Calculated properties

RPBE predicts that a (110)-oriented surface of cubic Ta2NbOs in No. 225 (remark: on (110), O next to Nb and Ta, H to Os and Ta) has a DFT-RPBE H2O dissociation barrier relative to the adsorbed molecule of 0.41 eV, an ETS for H2O dissociation in RPBE of -0.10 eV and a DFT-RPBE energy of side-by-side H2O dissociation products of -2.00 eV.